DFT results

ordered Cs1.5Na0.5InBr3 (space group C2/m) by r2SCAN+rVV10 → conventional cell volume 930.2 Å³, number of atoms in the cell 24
C3 Hf1 Zr2 (space group P-3m1) by MACE-MPA-0 (machine-learned potential) → conventional cell volume (Z = 1) 78.07 Å³, volume per atom 13.01 Å³